[r2SCAN+rVV10] rhombohedral In3Lu2P5 (space group R3m, rhombohedral): E_form = -0.8 eV/atom
[the study of a defect (r2SCAN+rVV10, against HSE06's band edges)] Bi4As2Se3 (space group P-3m1), interstitial S: defect formation energy for a midgap Fermi level, minimized over the allowed atomic chemical potentials = 2.13 eV, formation energy of the interstitial with the Fermi level at midgap, referenced to the pure element = 1.43 eV
[Boltzmann equation in PET-OMat, on a structure that the potential relaxed and DFT didn't] Mg3VO4 (space group Pm-3m), temperature: 300: MLIP-predicted mean relative line width of the phonon modes at room temperature from the Peierls-Boltzmann equation = 1.04 %, off-diagonal share of the lattice thermal conductivity at room temperature in an MLIP-based BTE calculation = 2.07 %, four-phonon scattering rate normalized to the total rate for heat-carrying phonons at room temperature (BTE with MLP force constants) = 9.9 %, MLIP-BTE mean free path Λ50 at 50% thermal conductivity accumulation at room temperature = 43.5 nm
[DFT (PBEsol)] wurtzite SeZn, uniaxial strain ε = +3% along [11-20]: theoretical smallest direct gap = 1.180 eV [experiment: unstrained SeZn (wurtzite, P63mc): band gap = 2.8 eV]
[r2SCAN+U shifted to the HSE06 gap] tetragonal Cs2FeO4Tl (space group I-4, tetragonal): ordinary refractive index at 589 nm = 2.13, refractive index for 589 nm light polarised parallel to the c-axis = 2.06
[PET-OMat-S (machine-learned potential)] rhombohedral I5In4Na (space group R-3m, rhombohedral), (0001) in-plane biaxial strain of +3.6%, no out-of-plane cell relaxation: E(ε) − E(0) = 8.648 meV atom⁻¹, half-trace of the in-plane stress tensor (compression negative) = 0.857 GPa
[r2SCAN meta-GGA] tetragonal HfNbRhTi (space group P4mm, tetragonal): N(EF) = 1.05 per eV per atom
[HSE06 hybrid DFT] HfO4Zr (space group Pc, monoclinic), migration of the F interstitial, ordered ferroelectric, charge state -1: migration energy along [0 0 1] = 0.83 eV
[r2SCAN meta-GGA] tetragonal In9MgY2 (space group P4/mmm, tetragonal): cell volume per atom = 24 Å3/atom
[r2SCAN+rVV10] orthorhombic ORb4Te (space group Cmcm, orthorhombic): minimum Rb–O interatomic distance = 2.54 Å, minimum Rb–Te interatomic distance = 3.69 Å
[SG4] tetragonal HfInSc (space group P4/nmm, tetragonal): D(E) averaged from about 0.2 eV below to about 0.2 eV above EF = 0.848 states/eV per atom
[r2SCAN+rVV10] C18H15FN2O2 (space group P-1): principal component of the electric field gradient at the fluorine site = 27.1 ×10²¹ V/m², EFG asymmetry parameter η at the F site = 0.16
[r2SCAN meta-GGA] orthorhombic Al2SnY6 (space group Immm, orthorhombic): size of the spin moment per yttrium atom with spin-orbit interaction included = 0.18 μ_B
[DFT (PBEsol)] orthorhombic GaH4InNa2 (space group Amm2, orthorhombic), uniaxial strain ε = +0.8% along [001]: frequency of the lowest Γ-point optical mode (negative values denote imaginary frequencies) = -32.47 cm⁻¹
[r2SCAN with HSE06 band edges] trigonal Ag2InO4Sc (space group P-3m1, trigonal), Mg dopant on a Sc site (remark: further charges may be stable): (−/0) CTL above the VBM = 0.39 eV, (−/0) CTL below the CBM = 1.79 eV
[r2SCAN meta-GGA] hexagonal CuPbY (space group P63mc, hexagonal): Pb 6p orbital occupancy per atom = 3.3, occupied Pb 6p band center relative to the Fermi level = -2.74 eV
[r2SCAN+rVV10] tetragonal Ba2O3SbSc (space group P4/nmm, tetragonal): cell volume per atom = 21 Å3/atom
[HSE06 hybrid DFT] monoclinic Co5O8 (space group C2, monoclinic): theoretical Eg (direct) = 2.08 eV
[PET-MAD-S 1.6 (machine-learned potential)] PbCdSn2Te3Se (space group Pmmm): E_form = -0.4 eV/atom
[r2SCAN with HSE06 band edges] hexagonal delafossite CuO2Sc, Sc-site vacancy (remark: further charges may be stable): (3−/2−) CTL above the VBM = 1.03 eV, (3−/2−) CTL below the CBM = 2.63 eV
[HSE06 hybrid DFT] a-HfSiO4, Cl dopant on an O site, site-averaged (remark: this method failed its lab check; a learned potential made the glass; the carrier often lies away from the defect): (−/0) CTL above the VBM = 3.59 eV, (−/0) CTL below the CBM = 2.35 eV, (−/+) CTL above the VBM = 4.26 eV, (−/+) CTL below the CBM = 1.67 eV
[r2SCAN meta-GGA] cubic CCo6W6 (space group Fd-3m, cubic): average vibrational frequency of the tungsten atoms = 133 cm⁻¹, average vibrational frequency of the cobalt atoms = 228 cm⁻¹, average vibrational frequency of the carbon atoms = 623 cm⁻¹
[MACE-MPA-0 (machine-learned potential)] L12 Ni3Pd (space group Pm-3m, cubic) (remark: without LO-TO splitting): top zone-centre optical mode = 241 cm⁻¹
[r2SCAN+rVV10] monoclinic Cl6K2LaTl (space group P21/c, monoclinic): K 3p orbital occupancy per atom = 6.0, potassium 3p band centre (filled states only, valence band top at zero) = -11.83 eV, Tl 6s orbital occupancy per atom = 1.9, thallium 6s band centre (filled states only, valence band top at zero) = -2.73 eV, Tl 6p orbital occupancy per atom = 0.8, La 5d orbital occupancy per atom = 1.6